Within r2SCAN+rVV10, Bi$_{2}$Br$_{3}$Cl$_{3}$ (P$\bar{3}$1m, #162) is found to have a cell volume V of 529.0 Å³ and a number of atoms in the cell of 16.
Within PBEsol, KNi$_{2}$Se$_{2}$ (I4/mmm, #139) is found to have a volume of the unit cell of 192.0 Å³ and a number of formula units Z of 2.
lanthanum oxide (P6$_{3}$mc, #186) was studied in r2SCAN+rVV10, where its unit cell volume (Z = 2) equals 163.4 Å³ and its volume per atom equals 16.34 Å³.
Within PET-OMAD-S (machine-learned potential), NaCl-type lithium bromide is found to have a unit-cell volume (8 atoms) of 158.4 Å³ and a volume per atom of 19.80 Å³.
Ba$_{2}$Mg$_{6}$Si$_{2}$Ge (Amm2, #38) was studied in PET-OMat-S (machine-learned potential), where its cell volume (22 atoms) equals 577.4 Å³.
Within RPBE, cubic BaFeO$_{3}$ is found to have a unit-cell volume (Z = 1) of 64.81 Å³ and a volume per atom of 12.96 Å³.
Within PBEsol, CuPt-ordered In2SbAs (R3m) is found to have a volume of the unit cell (hexagonal axes) of 377.0 Å³ and a number of formula units Z of 3.
Within optB86b-vdW, cerium phosphate (P2$_{1}$/c, #14) is found to have a volume of the conventional unit cell (Z = 4) of 301.2 Å³.